First-principles data

At the SevenNet-l3i5 (machine-learned potential) level, Co₃Pt₈ (C2/m) shows a unit cell volume (22 atoms) of 320.2 Å³.

According to DFT-HSE06, BaSr₂Pb₂Nb₄O₁₅ (P3m1) has a unit cell volume (24 atoms) of 326.3 Å³.

At the DFT-r2SCAN level, V5Pt (Cmmm) shows a unit cell volume (Z = 2) of 161.4 Å³.

According to DFT-r2SCAN, Sr₂Y₂O₅ (C2/m) has a unit cell volume (Z = 2) of 288.8 Å³ and a volume per atom of 16.04 Å³.

At the DFT-r2SCAN level, TaCoGe (Pnma) shows a unit cell volume of 165.2 Å³ and a number of atoms in the cell of 12.

At the DFT-r2SCAN level, Sc₆Ga₂AlInN₁₀ (Amm2) shows a unit cell volume of 439.4 Å³ and a number of formula units Z of 2.

At the WC level, stishovite (SiO2) (P42/mnm) shows a unit cell volume (Z = 2) of 47.47 Å³.

At the DFT-r2SCAN level, ordered Fe₅Ga₀.₅Al₂.₅ (I422) shows a unit cell volume (32 atoms) of 404.2 Å³.

At the DFT-r2SCAN level, Lu₃ScAl₈ (R3m) shows a unit cell volume (hexagonal axes) of 676.4 Å³ and a number of formula units Z of 3.

According to DFT-r2SCAN, CoRhPt₆ (P4/mmm) has a unit cell volume of 117.9 Å³ and a number of atoms in the cell of 8.

At the DFT-PBEsol level, ordered AlAs₀.₄Sb₀.₆ (R3m) shows a unit cell volume (hexagonal axes, 30 atoms) of 801.1 Å³.

At the DFT-PBEsol level, Ba3MgTa2O9 (P-3m1) shows a unit cell volume (15 atoms) of 202.4 Å³.

At the r²SCAN+rVV10 level, FeTe₄ (P2₁/c) shows a unit cell volume of 2088 Å³ and a number of atoms in the cell of 80.

At the DFT-r2SCAN level, BeMoO₄ (beryllium molybdate) (I-4) shows a unit cell volume (Z = 2) of 229.9 Å³.

According to DFT-r2SCAN, Ti6InBi (P-6m2) has a unit cell volume of 146.0 Å³ and a number of atoms in the cell of 8.

At the r²SCAN+SOC level, Au₂In (Cmc2₁) shows a unit cell volume (Z = 4) of 238.7 Å³.